First-principles data

Task: estimate the SevenNet-l3i5 (machine-learned potential) result for orthorhombic In$_{8}$AsPSb$_{6}$ in Imm2, orthorhombic.
Answer: volume of the conventional unit cell 1101 Å³ and number of formula units Z 2

Q: What does r²SCAN give for tetragonal YMnNiGe$_{2}$ in I$\bar{4}$m2, tetragonal?
A: The conventional cell volume (10 atoms) is 169.3 Å³.

Q: What does r²SCAN give for orthorhombic CaPtCu in Imma, orthorhombic?
A: The volume of the conventional unit cell (12 atoms) is 209.5 Å³.

Task: estimate the SevenNet-l3i5 (machine-learned potential) result for cubic Ca$_{2}$FeTeO$_{6}$ in Fm$\bar{3}$m, cubic.
Answer: conventional cell volume (40 atoms) 515.1 Å³ and volume per atom 12.88 Å³